NiPdAuZn (F-43m) was studied in DFT (r2SCAN), where its unsigned on-site spin magnetic moment (Ni, w/ SOC) equals 0.38 μ_B.
Within r2SCAN+rVV10, C14H17N3 (P-1) is found to have an energy above the hull (EAH) of 166 meV per atom, a cohesive energy of 4.80 eV per atom and a volumetric mass density of 1.21 g cm⁻³.
Within r2SCAN+rVV10, TlScSnS3 (Cmcm) is found to have an energy above the hull (EAH) of 123 meV per atom, a cohesive energy of 4.33 eV per atom, a volumetric mass density of 4.82 g cm⁻³ and a formation energy with SOC of -1.099 eV per atom.
Within r2SCAN with HSE06 band edges, an interstitial aluminum atom (Alᵢ) in B-Ta₂O₅ (C2/c) (remark: further charges may be stable) is found to have a number of singly occupied orbitals in the +3 charge state of 0.00 and a number of singly occupied orbitals in the +2 charge state of 1.
Within DFT (r2SCAN), ZnMnGa₄S₈ (P-4) (600 K) is found to have an intragranular κ_lat along the a axis (grain size 100 nm) of 2.8 W/(m·K), a κL along b in a single 100 nm grain of 2.8 W/(m·K) and an intragrain lattice thermal conductivity along c for a grain size of 100 nm of 3.8 W/(m·K).
Within r2SCAN+rVV10 with HSE06 band edges, orthorhombic PdS₂ (001) on top of cubic Si (110), lattice match 2 is found to have a hole barrier from PdS₂ into Si of 0.214 eV and an electron barrier from Si into PdS₂ of 0.00436 eV.
Within r2SCAN+rVV10, AsPSe3 (Ima2) is found to have a dE_g/dP of -357 meV/GPa, a computed volume deformation potential of the band gap aV of 1.95 eV, a computed dE_g^dir/d ln V of 1.00 eV and a bulk modulus B of 5.4 GPa.
non-crystalline Zr₀.₅₅Ti₀.₂₅Hf₀.₂O₂ was studied in r2SCAN+rVV10 (remark: a learned potential made the glass; this method failed its lab check; its conductivities tend to be low), where its AF thermal conductivity at 100 K equals 0.463 W/(m·K), its AF thermal conductivity at 150 K equals 0.669 W/(m·K), its AF thermal conductivity at 200 K equals 0.821 W/(m·K), its AF thermal conductivity at 250 K equals 0.930 W/(m·K), its AF thermal conductivity at 400 K equals 1.10 W/(m·K) and its AF thermal conductivity at 500 K equals 1.15 W/(m·K).